Simulation summary

BH4Na (P42/nmc, no. 137)
functional: PBE0
cell volume (12 atoms): 109.6 Å³

double perovskite Ba2MgO6W (Fm-3m, no. 225)
functional: r²SCAN
conventional cell volume (Z = 4): 533.9 Å³